{"compound": "W7Mo", "space_group": "Im-3m, No. 229", "system": "(100)-oriented surface, W3Mo termination above 4 W and, on the other side, 4 W termination above W3Mo", "method": "r2SCAN meta-GGA", "mean specific surface energy [J/m²]": 4.29, "mean tensile surface stress averaged over in-plane directions [N/m]": 3.1}